1. orthorhombic LaBeGe2 [Cmcm]: DFT (r2SCAN) interband ε2 (3 eV) 16, interband ε2 (5 eV) 9.6
2. cubic PaFe3B [Pm-3m]: DFT (r2SCAN) interband ε2 (3 eV) 24, interband ε2 (5 eV) 10
3. orthorhombic Au3Ge [Pmm2]: DFT (r2SCAN) interband ε2 (3 eV) 11, interband ε2 (5 eV) 6.0
4. Ca2Ir2Ga [C2/c]: DFT (r2SCAN) interband ε2 (0.5 eV) 31, interband ε2 (0.75 eV) 27, interband ε2 (1 eV) 22, interband ε2 (1.25 eV) 19, interband ε2 (1.5 eV) 18, interband ε2 (2 eV) 15
5. CuZn2GeSe4 [I-42m]: DFT (r2SCAN) interband ε2 (0.5 eV) 0.00, interband ε2 (0.75 eV) 0.03, interband ε2 (1 eV) 3.4, interband ε2 (1.25 eV) 4.4, interband ε2 (1.5 eV) 3.6, interband ε2 (2 eV) 4.6
6. tetragonal Sc5Rh4Zn [P4/mmm]: DFT (r2SCAN) interband ε2 (0.5 eV) 70, interband ε2 (0.75 eV) 56, interband ε2 (1 eV) 39, interband ε2 (1.25 eV) 26, interband ε2 (1.5 eV) 18, interband ε2 (2 eV) 10
7. tetragonal La2Ni3ZnSn4 [P-4m2]: DFT (r2SCAN) interband ε2 (0.5 eV) 46, interband ε2 (0.75 eV) 31, interband ε2 (1 eV) 20, interband ε2 (1.25 eV) 16, interband ε2 (1.5 eV) 16, interband ε2 (2 eV) 15
8. orthorhombic LaPd8Bi2 [Immm]: DFT (r2SCAN) interband ε2 (0.5 eV) 71, interband ε2 (0.75 eV) 61, interband ε2 (1 eV) 45, interband ε2 (1.25 eV) 37, interband ε2 (1.5 eV) 31, interband ε2 (2 eV) 18
9. Ba2Pt3InSn4 [P-4m2]: DFT (r2SCAN) interband ε2 (3 eV) 8.4, interband ε2 (5 eV) 7.0
10. tetragonal Y2Pd3AuAl4 [P-4m2]: DFT (r2SCAN) interband ε2 (0.5 eV) 101, interband ε2 (0.75 eV) 41, interband ε2 (1 eV) 24, interband ε2 (1.25 eV) 15, interband ε2 (1.5 eV) 16, interband ε2 (2 eV) 8.0
11. tetragonal Ca2IrAg [P4/mmm]: DFT (r2SCAN) interband ε2 (0.5 eV) 42, interband ε2 (0.75 eV) 38, interband ε2 (1 eV) 41, interband ε2 (1.25 eV) 38, interband ε2 (1.5 eV) 30, interband ε2 (2 eV) 11
12. tetragonal HfPd5Ge [P4/mmm]: DFT (r2SCAN) interband ε2 (3 eV) 17, interband ε2 (5 eV) 8.1
13. cubic Fe15Ir [Pm-3m]: DFT (r2SCAN) interband ε2 (3 eV) 15, interband ε2 (5 eV) 6.2
14. hexagonal La2RhSi3 [P6/mmm]: DFT (r2SCAN) interband ε2 (0.5 eV) 35, interband ε2 (0.75 eV) 25, interband ε2 (1 eV) 21, interband ε2 (1.25 eV) 16, interband ε2 (1.5 eV) 19, interband ε2 (2 eV) 18
15. tetragonal Y2MgPt4Ge3 [P-4m2]: DFT (r2SCAN) interband ε2 (0.5 eV) 74, interband ε2 (0.75 eV) 41, interband ε2 (1 eV) 24, interband ε2 (1.25 eV) 19, interband ε2 (1.5 eV) 14, interband ε2 (2 eV) 10
16. cubic CaCu6O8 [Fm-3m]: DFT (r2SCAN) interband ε2 (3 eV) 6.3, interband ε2 (5 eV) 2.8